compound & space group & case & theory & remark & electron effective mass [m_e] \\
\hline
F8GeHg2 & C2/m, no. 12 & - & r²SCAN & - & 0.43 \\
At4K2Pd & P4/mmm, no. 123 & - & r2SCAN+rVV10 & - & 0.46 \\
Na2O8P2V & P21/c, no. 14 & - & r2SCAN+U & - & 23.00 \\
F6NO2Os & Cmmm, no. 65 & - & r2SCAN+rVV10 & - & 10.00 \\
vacancy-ordered double perovskite Br6Rb2Se & - & under 4 GPa pressure & HSE06 & - & 0.27 \\
IrN2 & P21/c, no. 14 & -1% uniaxial strain parallel to [010] & PBEsol & - & 1.39 \\
Cd3O4Zn & Pmn21, no. 31 & - & r²SCAN & - & 0.09 \\
HgMg2Se5Zn2 & I-4m2, no. 119 & - & PBEsol & - & 0.10 \\
In(SO4)(OH) & C2/c & - & r²SCAN & - & 0.47 \\
Mg2O5Zn3 & Imm2, no. 44 & - & r²SCAN & - & 0.28 \\
Cl2InO2Sc & Pmm2, no. 25 & - & r2SCAN+rVV10 & - & 0.55 \\
CuSbS2 & C2/c & - & r²SCAN & - & 0.78 \\
pyrite-type GeN2 & Pa-3, no. 205 & -3% uniaxial deformation along [111], cell otherwise fixed & PBEsol & doubtful & 0.53 \\
Cr3Mn2NaS8 & R3m, no. 160 & - & r²SCAN & - & 0.57 \\
Ge3In4P4Si & Cm, no. 8 & - & r²SCAN & - & 0.06 \\
BiF11Y2 & Ibam, no. 72 & - & r²SCAN & - & 1.20 \\
BiGeTe3 & P-31m, no. 162 & - & HSE06 + spin-orbit coupling & - & 0.07 \\
Rb2BaCdSb2 & Pmc21 & - & r2SCAN+rVV10 & - & 0.16 \\
Ag2AlSbTe4 & C2, no. 5 & - & PBEsol & doubtful: it relaxed to a cell whose proportions differ from the given one's by over 8% & 0.52 \\
HITeTi & R3m, no. 160 & - & r2SCAN+D3(BJ) & - & 0.88 \\
MnO4Pd & P21/c, no. 14 & - & r2SCAN+U & - & 0.99 \\
Cu2Se4ZnZr & I-4, no. 82 & - & HSE06 & - & 0.56 \\
Co(VO)2(PO4)2 & P21/c & - & r2SCAN+U & - & 6.00 \\
K4EuGe2Se6 & C2 & - & r2SCAN+rVV10 & - & 0.88 \\
Lu2AlNbO7 & Cm & - & vdW-DF-cx & doubtful & 2.56 \\
Al2SiS & I-42d & - & MS2 & - & 0.35 \\
C16H19N2Sb & P-1, no. 2 & - & r2SCAN+rVV10 & - & 6.90 \\
CaN2Ti & Pmmn, no. 59 & - & r²SCAN & - & 0.36 \\
In2Li3NiO6 & C2/m, no. 12 & - & r2SCAN+U & - & 3.90 \\
troilite (FeS) & P-62c & - & r²SCAN & - & 6.90 \\
Li3AlBi2 & Ibam & - & r²SCAN & - & 0.37 \\
weberite-type Na2O7Te2 & - & - & r²SCAN & - & 0.46 \\